Calculated properties

Task: estimate the DFT (PBEsol) result for MgBePH (P3m1) (remark: without LO-TO splitting).
Answer: highest-frequency Γ mode without LO–TO splitting 1495 cm^-1

Task: estimate the r2SCAN meta-GGA result for YLuTa$_{2}$N$_{4}$ (P$\bar{3}$m1) (1/1 superlattice).
Answer: atomic volume 11.9 A^3/atom